Crystal  Space group  Theory  net magnetic moment μ [Bohr magnetons per atom]
Ta2RuRhSb2  I-42d  DFT-PBE  0.00
K6CuBiO2  C2/m  r²SCAN+rVV10  0.00